PBE0 predicts that a vacancy of Si next to interstitial O in β-Si3N4 (space group P63/m) (remark: v_Si–O_i(-1) can rearrange into a lower defect; v_Si–O_i can rearrange into a lower defect; v_Si can rearrange into a lower defect) has a pair binding energy (positive means attraction) for V_Si′ + Oᵢ× -> (V_Si-Oᵢ)′ of 2.36 eV. HSE06 predicts that Y on Al's site next to a vacancy of N in wurtzite AlN (space group P63mc) has a pair binding energy (positive means attraction) for EF at the VBM of 1.03 eV, a pair binding energy (positive means attraction) for EF at midgap of 0.83 eV, a pair binding energy (positive means attraction) for EF at the CBM of 1.96 eV and a pair binding energy (positive means attraction) for neutral pair from neutral constituents of 1.31 eV. PBE0 gives the vacancy-Nb pair (V_Zr–Nb_Zr) in monoclinic zirconia (space group P2₁/c, #14) (remark: the host may rearrange around Nb_Zr–v_Zr(+1); the host may rearrange around v_Zr(0); v_Zr can rearrange into a lower defect) a pair binding energy (positive means attraction) for Nb_Zr• + V_Zr× -> (Nb_Zr-V_Zr)• of 0.21 eV. HSE06 predicts that the In-As pair (In_Cd–As_Te) in cubic cadmium telluride has a pair binding energy (positive means attraction) for As_Te′ + In_Cd• -> (As_Te-In_Cd)× of 0.62 eV. r2SCAN gives the Mo-F pair (Mo_In–F_O) in bixbyite indium oxide a pair binding energy (positive means attraction) for F_O• + Mo_In••• -> (F_O-Mo_In)•••• of -1.18 eV, a pair binding energy (positive means attraction) for F_O• + Mo_In•• -> (F_O-Mo_In)••• of -0.83 eV and a pair binding energy (positive means attraction) for F_O• + Mo_In• -> (F_O-Mo_In)•• of -0.48 eV. HSE06 predicts that the Y-Ga pair (Y_Hf–Ga_Hf) in ordered Hf₀.₅Zr₀.₅O₂ (space group Pc, #7) (ordered alloy phase) has a pair binding energy (positive means attraction) for Ga_Hf× + Y_Hf′ -> (Ga_Hf-Y_Hf)′ of 0.17 eV and a pair binding energy (positive means attraction) for Ga_Hf′ + Y_Hf′ -> (Ga_Hf-Y_Hf)′′ of -0.06 eV. r2SCAN gives the N-Be pair (N_O–Be_Ga) in monoclinic gallium oxide (remark: Be_Ga–N_O(+4) has rearranged away from the named sites; Be_Ga–N_O(+4) may not be converged; the host may rearrange around Be_Ga–N_O(+4)) a pair binding energy (positive means attraction) for Be_Ga× + N_O•••• -> (Be_Ga-N_O)•••• of 2.20 eV. PBE0 gives the N-F pair (N_O–F_O) in rutile germanium dioxide (remark: F_O–N_O(+4) may not be converged) a pair binding energy (positive means attraction) for F_O• + N_O••• -> (F_O-N_O)•••• of -0.48 eV. HSE06 gives Se on Si's site next to interstitial N in diamond cubic Si (space group Fd-3m) a pair binding energy (positive means attraction) for Se_Si• + Nᵢ× -> (Se_Si-Nᵢ)• of 1.69 eV. HSE06 predicts that the vacancy-Hf pair (V_Y–Hf_Y) in cubic yttrium oxide (space group Ia-3, #206) (remark: the host may rearrange around Hf_Y–v_Y(+2); the host may rearrange around v_Y(+1)) has a pair binding energy (positive means attraction) for Hf_Y• + V_Y• -> (Hf_Y-V_Y)•• of 0.11 eV. HSE06 gives the Mg-C pair (Mg_Hf–C_O) in monoclinic hafnium oxide (space group P2₁/c, #14) a pair binding energy (positive means attraction) for C_O•••• + Mg_Hf′′ -> (C_O-Mg_Hf)•• of 3.43 eV, a pair binding energy (positive means attraction) for C_O••• + Mg_Hf′′ -> (C_O-Mg_Hf)• of 2.60 eV, a pair binding energy (positive means attraction) for C_O•• + Mg_Hf′′ -> (C_O-Mg_Hf)× of 2.03 eV, a pair binding energy (positive means attraction) for C_O× + Mg_Hf′′ -> (C_O-Mg_Hf)′′ of 0.46 eV and a pair binding energy (positive means attraction) for C_O′′ + Mg_Hf′′ -> (C_O-Mg_Hf)′′′′ of -1.52 eV. HSE06 gives Mg on Si's site next to interstitial Li in α-quartz SiO2 (space group P3221) (remark: the host may rearrange around Mg_Si(0)) a pair binding energy (positive means attraction) for Mg_Si× + Liᵢ• -> (Mg_Si-Liᵢ)• of 0.72 eV. HSE06 gives the F-vacancy pair (Fᵢ–V_Si) in 4H-silicon carbide (remark: v_Si–F_i can rearrange into a lower defect; v_Si(-4) may not be converged; v_Si can rearrange into a lower defect) a pair binding energy (positive means attraction) for EF at the CBM of 1.24 eV. HSE06 gives Nb on W's site next to O on S's site in 2H-WS2 (space group P63/mmc) a pair binding energy (positive means attraction) for EF at the VBM of 0.19 eV, a pair binding energy (positive means attraction) for EF at midgap of 0.19 eV, a pair binding energy (positive means attraction) for EF at the CBM of 0.19 eV and a pair binding energy (positive means attraction) for neutral pair from neutral constituents of 0.19 eV. r2SCAN gives the Si-Ge pair (Si_La–Ge_La) in A-type lanthanum oxide a pair binding energy (positive means attraction) for Ge_La• + Si_La• -> (Ge_La-Si_La)•• of -0.10 eV, a pair binding energy (positive means attraction) for Ge_La′ + Si_La• -> (Ge_La-Si_La)× of 0.68 eV and a pair binding energy (positive means attraction) for Ge_La′′′ + Si_La• -> (Ge_La-Si_La)′′ of 0.64 eV. HSE06 predicts that the vacancy-Be pair (V_Ga–Be_Ga) in cubic gallium arsenide (remark: Be_Ga–v_Ga(0) can rearrange into a lower defect; the host may rearrange around Be_Ga–v_Ga(0); Be_Ga–v_Ga can rearrange into a lower defect; v_Ga can rearrange into a lower defect) has a pair binding energy (positive means attraction) for Be_Ga′ + V_Ga× + h⁺ -> (Be_Ga-V_Ga)× of 0.27 eV. PBE0 gives F on O's site next to a vacancy of Al in rhombohedral LaAlO3 (space group R-3c) (remark: the host may rearrange around F_O–v_Al(+1); a level of F_O–v_Al may be missing) a pair binding energy (positive means attraction) for F_O• + V_Al× -> (F_O-V_Al)• of 0.99 eV. PBE0 predicts that the H-C pair (Hᵢ–C_Al) in alpha-alumina (remark: C_Al–H_i(-4) can rearrange into a lower defect; some electrons of C_Al–H_i(-4) may be the host's own; C_Al–H_i(-4) may not be converged; the host may rearrange around C_Al(-3)) has a pair binding energy (positive means attraction) for C_Al′′′ + Hᵢ′ -> (C_Al-Hᵢ)′′′′ of 2.04 eV. HSE06 gives the H-B pair (Hᵢ–B_Si) in hafnium silicate (space group I4₁/amd, #141) a pair binding energy (positive means attraction) for B_Si× + Hᵢ• -> (B_Si-Hᵢ)• of 0.69 eV, a pair binding energy (positive means attraction) for B_Si′ + Hᵢ• -> (B_Si-Hᵢ)× of 1.25 eV and a pair binding energy (positive means attraction) for B_Si′ + Hᵢ′ -> (B_Si-Hᵢ)′′ of -0.79 eV. HSE06 gives the Sc-N pair (Sc_Mg–N_O) in B1 magnesium oxide a pair binding energy (positive means attraction) for N_O• + Sc_Mg• -> (N_O-Sc_Mg)•• of -0.59 eV, a pair binding energy (positive means attraction) for N_O× + Sc_Mg• -> (N_O-Sc_Mg)• of 0.07 eV and a pair binding energy (positive means attraction) for N_O′ + Sc_Mg• -> (N_O-Sc_Mg)× of 1.00 eV. HSE06 predicts that the Zn-Cl pair (Zn_Cu–Cl_O) in cuprite (cuprous oxide) has a pair binding energy (positive means attraction) for Cl_O• + Zn_Cu× -> (Cl_O-Zn_Cu)• of 0.32 eV. HSE06 gives the Sn-Si pair (Sn_Ga–Si_Ga) in IGZO (space group P2/m, #10) (ordered alloy phase) a pair binding energy (positive means attraction) for Si_Ga• + Sn_Ga• -> (Si_Ga-Sn_Ga)•• of -0.32 eV. HSE06 predicts that the Sn-Cd pair (Sn_In–Cd_In) in zinc-blende indium phosphide has a pair binding energy (positive means attraction) for EF at the VBM of 0.31 eV, a pair binding energy (positive means attraction) for EF at midgap of 0.31 eV, a pair binding energy (positive means attraction) for EF at the CBM of 0.31 eV and a pair binding energy (positive means attraction) for neutral pair from neutral constituents of 1.66 eV. HSE06 predicts that the vacancy-Cl pair (V_Zn–Cl_O) in zincite (zinc oxide) has a pair binding energy (positive means attraction) for Cl_O• + V_Zn× -> (Cl_O-V_Zn)• of 1.30 eV, a pair binding energy (positive means attraction) for Cl_O• + V_Zn′ -> (Cl_O-V_Zn)× of 1.63 eV and a pair binding energy (positive means attraction) for Cl_O• + V_Zn′′ -> (Cl_O-V_Zn)′ of 1.95 eV.